Simulation summary

With vdW-DF2, we obtain for zinc-blende InN ((001) in-plane biaxial strain of +1.6%, no out-of-plane cell relaxation) a wavenumber of the lowest-lying optical phonon at the Brillouin zone centre (negative if imaginary) of 384.6 cm^-1.
Calculations on Rh7Ga (space group Fm-3m) (+2.4% uniaxial strain along [001]) with PBEsol yield a wavenumber of the lowest-lying optical phonon at the Brillouin zone centre (negative if imaginary) of 108.3 cm^-1.
With Stillinger-Weber (force field), we obtain for trigonal CdHg5Te6 (space group P3m1, no. 156) (uniaxial strain ε = -0.8% along [0001]) a wavenumber of the lowest-lying optical phonon at the Brillouin zone centre (negative if imaginary) of 19.01 cm^-1.
With r2SCAN+D3(BJ), we obtain for HfTi2S5Se (space group P3m1) a wavenumber of the lowest-lying optical phonon at the Brillouin zone centre (negative if imaginary) of 23.76 cm^-1.
With HSE06, we obtain for orthorhombic AlBNAs (space group Pmm2, no. 25) a wavenumber of the lowest-lying optical phonon at the Brillouin zone centre (negative if imaginary) of 190.9 cm^-1.
Calculations on orthorhombic CuSi2P3 (space group Imm2, no. 44) (at p = 6 GPa) with r2SCAN yield a wavenumber of the lowest-lying optical phonon at the Brillouin zone centre (negative if imaginary) of 90.14 cm^-1, a directionally averaged lattice thermal conductivity κL at 300 K of 35.17 W m-1 K-1 and a Tr(κL)/3 at 300 K with zero isotopic mass variance of 35.80 W m-1 K-1.
With PBEsol, we obtain for trigonal Al2TaC3 (space group P-3m1, no. 164) a wavenumber of the lowest-lying optical phonon at the Brillouin zone centre (negative if imaginary) of 69.81 cm^-1.
With rVV10, we obtain for RuBr3 (space group C2/m) a wavenumber of the lowest-lying optical phonon at the Brillouin zone centre (negative if imaginary) of 51.23 cm^-1.
Calculations on Mg2Hf2AsP3 (space group Pm) (at 6 GPa) with MACE-MPA-0 (machine-learned potential) yield a wavenumber of the lowest-lying optical phonon at the Brillouin zone centre (negative if imaginary) of 60.55 cm^-1.
Calculations on rhombohedral AgTlSe2 (space group R-3m, no. 166) (+1.2% (11-20) biaxial strain) with PBEsol yield a wavenumber of the lowest-lying optical phonon at the Brillouin zone centre (negative if imaginary) of 55.01 cm^-1.
Calculations on tetragonal Ba2Ag2SeTeH2 (space group P4mm, no. 99) (in the unit cell of Ba2Ag2SeTeF2) with PBEsol yield a wavenumber of the lowest-lying optical phonon at the Brillouin zone centre (negative if imaginary) of 44.60 cm^-1.
Calculations on orthorhombic FrCs3I4 (space group Cmmm, no. 65) with r2SCAN yield a wavenumber of the lowest-lying optical phonon at the Brillouin zone centre (negative if imaginary) of 17.97 cm^-1, a mean electronic dielectric constant ε∞ of 2.639 and a directionally averaged long-wavelength refractive index of 1.624.
Calculations on trigonal Th2N2Se (space group P-3m1, no. 164) (uniaxial strain ε = +1% along [1-100]) with r2SCAN yield a wavenumber of the lowest-lying optical phonon at the Brillouin zone centre (negative if imaginary) of 96.99 cm^-1, a mean electronic dielectric constant ε∞ of 7.374 and a directionally averaged long-wavelength refractive index of 2.715.
With LDA, we obtain for rhombohedral CdGaSbTe (space group R3m, no. 160) (+1.5% (0001) biaxial strain) a wavenumber of the lowest-lying optical phonon at the Brillouin zone centre (negative if imaginary) of 34.71 cm^-1.
With rigid-ion Morse (force field), we obtain for cubic ordered Ba0.5Ca0.5Sc2O4 (space group F-43m, no. 216) a wavenumber of the lowest-lying optical phonon at the Brillouin zone centre (negative if imaginary) of 124.3 cm^-1.
With MACE-MPA-0 (machine-learned potential), we obtain for tetragonal Co4Al3Ge (space group P4/mmm, no. 123) a wavenumber of the lowest-lying optical phonon at the Brillouin zone centre (negative if imaginary) of 110.0 cm^-1.
Calculations on trigonal Hg2PtCu3 (space group P-3m1, no. 164) with HSEsol+SOC yield a wavenumber of the lowest-lying optical phonon at the Brillouin zone centre (negative if imaginary) of 57.45 cm^-1.
Calculations on InSb2O4Br (space group P4/mmm) with r2SCAN yield a wavenumber of the lowest-lying optical phonon at the Brillouin zone centre (negative if imaginary) of 55.76 cm^-1.
With r2SCAN, we obtain for LuVO4 (space group Cmcm) a wavenumber of the lowest-lying optical phonon at the Brillouin zone centre (negative if imaginary) of 71.34 cm^-1, a mean electronic dielectric constant ε∞ of 3.772 and a directionally averaged long-wavelength refractive index of 1.942.
With HSE06, we obtain for tetragonal ordered Mg2LaAl0.5In0.5O (space group I4/mmm, no. 139) a wavenumber of the lowest-lying optical phonon at the Brillouin zone centre (negative if imaginary) of -63.28 cm^-1.
With HSE06, we obtain for tetragonal Y2LuInO (space group P4/mmm, no. 123) (at p = 15 GPa) a wavenumber of the lowest-lying optical phonon at the Brillouin zone centre (negative if imaginary) of 124.0 cm^-1.
Calculations on TiPd2Cu (space group I4/mmm) with PBEsol yield a wavenumber of the lowest-lying optical phonon at the Brillouin zone centre (negative if imaginary) of 138.6 cm^-1, a phonon-limited basal-plane resistivity at 300 K of 14.41 μΩ·cm, a phonon-limited resistivity along the c axis at 300 K of 7.275 μΩ·cm, an electron-phonon coupling parameter of 0.160 and an electron MFP at 300 K of 12.17 nm.
Calculations on cubic RhPdCuAl (space group F-43m, no. 216) (+1% (111) biaxial strain) with PBEsol yield a wavenumber of the lowest-lying optical phonon at the Brillouin zone centre (negative if imaginary) of 169.6 cm^-1.
With MACE-MPA-0 (machine-learned potential), we obtain for Hf2NbC3 (space group P-3m1) (+1.6% uniaxial strain along [0001], other dimensions held) a wavenumber of the lowest-lying optical phonon at the Brillouin zone centre (negative if imaginary) of 111.2 cm^-1.